DFT results

Compound & Space group & Method & Long-wavelength birefringence in the independent-particle approximation & Static refractive index in the independent-particle approximation \\
\hline
rhombohedral ZrMnO3 & R3c, no. 161 & r2SCAN with independent particles and HSE06's gap, at long wavelengths & 0.050 & 2.06 \\